Calculated properties

## CoRu3 (space group P-3m1)
r²SCAN results
unit cell volume (24 atoms): 310.6 Å³

## Hf3NiGe3 (space group C2/m)
r²SCAN results
unit cell volume: 471.0 Å³
number of formula units Z: 4
volume per atom: 16.82 Å³